Compound	Space group	Method	Result
CdNiTh	Cmcm	r2SCAN	field gradient Vzz (Th) -12.3 ×10²¹ V/m²; field gradient's asymmetry (Th) 0.97; quadrupole coupling size (Th) 923 MHz; highest NQR line (Th) 246 MHz; field gradient Vzz (Ni) 6.89 ×10²¹ V/m²; field gradient's asymmetry (Ni) 0.35
MnCu₂Ge	P4/mmm	r2SCAN	field gradient Vzz (Cu) -2.42 ×10²¹ V/m²; field gradient's asymmetry (Cu) 0.20; quadrupole coupling size (Cu) 12.9 MHz; highest NQR line (Cu) 6.48 MHz; field gradient Vzz (Mn) -1.87 ×10²¹ V/m²; field gradient's asymmetry (Mn) 0.00
SnZn₂Ti	P4/mmm	r2SCAN	field gradient Vzz (Ti) -1.59 ×10²¹ V/m²; field gradient's asymmetry (Ti) 0.00; quadrupole coupling size (Ti) 9.50 MHz; highest NQR line (Ti) 2.04 MHz; field gradient Vzz (Zn) 4.33 ×10²¹ V/m²; field gradient's asymmetry (Zn) 0.70
BiMg₂Cs₂Sb	P4mm	r²SCAN+rVV10	field gradient Vzz (Mg) 0.35 ×10²¹ V/m²; field gradient's asymmetry (Mg) 0.40; quadrupole coupling size (Mg) 1.68 MHz; highest NQR line (Mg) 0.489 MHz; field gradient Vzz (Bi) 4.62 ×10²¹ V/m²; field gradient's asymmetry (Bi) 0.00